Computed values

Formula	Space group	Theory	Result
NbCoRu	P63/mmc, #194	r²SCAN	wavelength of the reflectance dip 470 nm; dip reflectance 57 %
LaSn3 on O-terminated diamond(001)	-	r²SCAN	areal energy density of the interface -4.40 J m-2
La6Co2Cu	Immm, #71	r²SCAN	worst-axis ρ0λ 33.4 ×10⁻¹⁶ Ω m²
Y7SbSe5	Cmcm	r²SCAN+rVV10	first-neighbor distance r(Y–Se) 2.78 Å; first-neighbor distance r(Y–Sb) 3.03 Å